First-principles data

At the HSE06 with spin–orbit coupling level, the GaAs/InxAl1−xP (x = 0.5) interface (substrate: GaAs(110)) shows a valence band lineup (GaAs measured from In0.5Al0.5P) of 0.750 eV, a calculated band gap of GaAs of 1.30 eV and a calculated band gap of In0.5Al0.5P of 2.17 eV. Experiment gives the interface of GaAs with In0.5Al0.5P a valence band offset of 0.62 eV (GaAs's edge is the higher). At the Stillinger-Weber (force field) level, HgZn2Cd2STe4 (#1) (ordering with P1 symmetry, 67% of pairs unlike) shows an average volume per atom of 29.5 Å3/atom. At the r²SCAN level, K2Hf3OF12 (#166) shows a per-atom electron population of the occupied F(2p) states of 5.6 and a F 2p-band center vs. VBM (occupied states) of -2.09 eV. According to PBEsol+DMFT, LaCo2As2 (#139) has a highest long-lived on-site d-electron moment in the paramagnetic (PM) phase of 0.487 μ_B, a largest instantaneous d-shell magnetic moment of 1.433 μ_B and a quasiparticle mass enhancement 1/Z of 1.879. According to r²SCAN, La4N2S3 (Pnnm) has a per-atom electron population of the occupied S(3p) states of 4.7 and a S 3p-band center vs. VBM (occupied states) of -2.20 eV. According to HSE, the (100) tetragonal Ba2CoSi2O7 surface (O termination above Ba, from the bulk band edges) has a surface electron affinity χ of 1.27 eV. At the r2SCAN+U level, Sr2VF6 (#14) shows a principal EFG component Vzz at the Sr site of -4.71 ×10²¹ V/m², an electric field gradient asymmetry η at the strontium nucleus of 0.28, a Sr quadrupolar coupling magnitude of 34.7 MHz, a max. NQR freq. (Sr) of 5.75 MHz, a principal EFG component Vzz at the V site of -1.57 ×10²¹ V/m² and an electric field gradient asymmetry η at the vanadium nucleus of 0.66. At the r²SCAN level, BiPd3O6 (#65) shows a principal EFG component Vzz at the Bi site of 8.12 ×10²¹ V/m², an electric field gradient asymmetry η at the bismuth nucleus of 0.39, a Bi quadrupolar coupling magnitude of 82.9 MHz and a max. NQR freq. (Bi) of 13.6 MHz. At the r2SCAN+rVV10 level, CH2ON4 (#92) shows a calculated band gap of 4.76 eV. At the DFT-LDA level, La4Ni2Zn2BC (#139) (remark: doubtful: the cell and its end members may not have kept one structure) shows a mixing energy relative to La2NiZnC and La2NiZnB in the P4/mmm structure of -8.124 meV atom⁻¹. According to r2SCAN+rVV10, KCaNdCl6 (P-31c) has a me* in the ab plane of 3.1 m₀ and an electron effective mass along [001] of 9.0 m₀. At the HSE level, TlCdCoCl5 (#15) shows a highest Co on-site moment magnitude within atom-centered spheres of 2.60 μ_B. According to r2SCAN+rVV10, tetragonal SnO2(110) on top of cubic MgSe2(100) has an interfacial work of separation of 1.33 J/m², a shortest interatomic distance across the interface of 2.01 angstrom and an interfacial dipole shift of 0.422 eV. According to r2SCAN+rVV10 with HSE06 band edges, zinc-blende BN(100) on top of tetragonal Rb2HgO2(001) has a valence band lineup (BN measured from Rb2HgO2) of 0.524 eV and a conduction band lineup (BN measured from Rb2HgO2) of 2.92 eV. According to r2SCAN+rVV10, CuInTeS (#9) (absolute temperature 300 K) has a median MFP of heat-carrying phonons of 130 nm, a median speed of heat-carrying phonons of 1.9 km s⁻¹ and a τ_median of heat-conducting phonons of 53 ps. According to r²SCAN, CeIr2B2 (#70) has a logarithmic volume derivative of the magnetic moment of 0.59 and a bulk modulus (K) of 193 GPa.